{"compound": "Hg-Ni compound HgNi", "space_group": "Pm3̄m", "method": "PBEsol+DMFT", "electronic heat capacity coefficient γ [mJ/(mol K²)]": 4.070}
{"compound": "Al₂B₃N₄P", "space_group": "Imm2", "method": "PET-OMAD-S (machine-learned potential)", "lowest optical phonon at the zone centre (negative if imaginary) [cm⁻¹]": 198.5, "mean linear thermal expansion coefficient at 300 K [10⁻⁶/K]": 3.230, "mean Grüneisen parameter at 300 K": 0.843, "heat capacity at constant pressure at 300 K [J/(mol K)]": 138.2, "entropy at 298.15 K [J/(mol K)]": 92.24}
{"compound": "non-crystalline B₄₇N₄₁C₇H₅ (density 2.951 g/cm³)", "method": "r2SCAN+rVV10", "remark": "a learned potential made the glass", "vibrational entropy at 300 K [k_B per atom]": 0.631, "zero-point energy [meV/atom]": 156}
{"compound": "Ba₄SrFeOs₂O₁₂", "space_group": "P4", "system": "element: Sr", "method": "HSE06, harmonic, at constant volume", "harmonic heat capacity at 298 K by HSE06 [J/(mol K)]": 412}
{"compound": "Ca5Ga6O14", "space_group": "Cmc21", "method": "r2SCAN", "vibrational entropy (50 K) [J/(mol K)]": 32, "vibrational entropy (100 K) [J/(mol K)]": 127, "vibrational entropy (200 K) [J/(mol K)]": 332, "vibrational entropy (298 K) [J/(mol K)]": 505, "vibrational entropy (600 K) [J/(mol K)]": 882, "vibrational entropy (1000 K) [J/(mol K)]": 1185}
{"compound": "Y-Ni-Cu compound YNi₂Cu₄", "space_group": "I4/mmm", "method": "r2SCAN", "energy above hull [meV/atom]": 69, "cohesive energy [eV/atom]": 4.28, "states at Fermi level [per eV per atom]": 0.43, "unenhanced Sommerfeld coefficient [mJ/(mol K²)]": 7.14, "density [g/cm³]": 8.21}
{"compound": "Co5Ga", "space_group": "C2/m", "method": "r2SCAN", "energy above hull [meV/atom]": 49, "cohesive energy [eV/atom]": 4.43, "states at Fermi level [per eV per atom]": 0.74, "unenhanced Sommerfeld coefficient [mJ/(mol K²)]": 10.44, "density [g/cm³]": 8.92}
{"compound": "lanthanum scandium zirconium oxide LaSc₂ZrO", "space_group": "P4/mmm", "method": "r2SCAN", "energy above hull [meV/atom]": 110, "cohesive energy [eV/atom]": 5.28, "states at Fermi level [per eV per atom]": 1.15, "unenhanced Sommerfeld coefficient [mJ/(mol K²)]": 13.50, "density [g/cm³]": 5.42}
{"compound": "strontium tin oxide Sr₂Sn₃O₈", "space_group": "P6₃mc", "method": "r2SCAN", "isochoric heat capacity (50 K) [J/(mol K)]": 44, "isochoric heat capacity (100 K) [J/(mol K)]": 109, "isochoric heat capacity (200 K) [J/(mol K)]": 205, "isochoric heat capacity (298 K) [J/(mol K)]": 256, "isochoric heat capacity (600 K) [J/(mol K)]": 304, "isochoric heat capacity (1000 K) [J/(mol K)]": 317}
{"compound": "Ruddlesden–Popper Sr₃Ru₂O₇", "space_group": "I4/mmm", "system": "-1% equibiaxial strain in (110)", "experimental value": "unstrained Sr3Ru2O7 (Ccce): Sommerfeld coefficient 220 mJ/(mol K²) (zero field, specific heat)", "method": "PBEsol+DMFT", "electronic heat capacity coefficient γ [mJ/(mol K²)]": 62.04}
{"compound": "AgIn4SnS8", "space_group": "R3m", "method": "r2SCAN", "energy above hull [meV/atom]": 36, "cohesive energy [eV/atom]": 3.45, "states at Fermi level [per eV per atom]": 0.19, "unenhanced Sommerfeld coefficient [mJ/(mol K²)]": 6.3, "density [g/cm³]": 4.78, "formation energy with spin-orbit coupling [eV/atom]": -0.637}
{"compound": "titanium gallium boride Ti₂GaB₆", "space_group": "R3̄m", "method": "PBEsol+DMFT", "electronic heat capacity coefficient γ [mJ/(mol K²)]": 4.617}
{"compound": "Pt-Ni-In compound Pt₃Ni₂In", "space_group": "P4/mmm", "method": "PBEsol+DMFT", "electronic heat capacity coefficient γ [mJ/(mol K²)]": 45.810}
{"compound": "Sc-Rh-Cu-Zn compound Sc₄RhCu₂Zn", "space_group": "R3̄m", "method": "r2SCAN", "energy above hull [meV/atom]": 2, "cohesive energy [eV/atom]": 4.35, "states at Fermi level [per eV per atom]": 0.61, "unenhanced Sommerfeld coefficient [mJ/(mol K²)]": 11.52, "density [g/cm³]": 5.72}
{"compound": "Pt-Cu compound Pt₆Cu₅", "space_group": "P1", "method": "r2SCAN", "energy above hull [meV/atom]": 46, "cohesive energy [eV/atom]": 5.00, "states at Fermi level [per eV per atom]": 0.64, "unenhanced Sommerfeld coefficient [mJ/(mol K²)]": 16.7, "density [g/cm³]": 16.34, "formation energy with spin-orbit coupling [eV/atom]": -0.121}
{"compound": "copper tin sulfide CuSn₂S₄", "space_group": "Fd3̄m", "method": "r2SCAN", "energy above hull [meV/atom]": 46, "cohesive energy [eV/atom]": 3.60, "states at Fermi level [per eV per atom]": 0.41, "unenhanced Sommerfeld coefficient [mJ/(mol K²)]": 6.79, "density [g/cm³]": 4.80, "formation energy with spin-orbit coupling [eV/atom]": -0.419}